First-principles data

Compound & Symmetry & System & Functional & Remark & Mean outward shift of the defect site's first shell of neighbours [Å] & Largest shift of a host atom [Å] \\
\hline
ordered MoS$_{0.5}$Te$_{1.5}$ & P$\bar{6}$m2 & neutral Mo monovacancy (VMo) (site 2 of 3), calculated in a cell of 36 atoms & r2SCAN+rVV10 & - & -0.093 & 0.117 \\
TaV2Ru & F-43m & neutral V vacancy (next to 4 Ta and 4 V), 32-atom cell & r²SCAN & - & -0.049 & 0.110 \\
Y3Sc4N7 & R-3m & neutral Sc vacancy (site 2 of 2), 42-atom cell & r²SCAN & - & 0.175 & 0.179 \\
Ir$_{3}$Mn & Pm$\bar{3}$m & neutral Mn on the Ir site (MnIr), calculated in a cell of 32 atoms & GGA-PBEsol & doubtful & -0.025 & 0.038 \\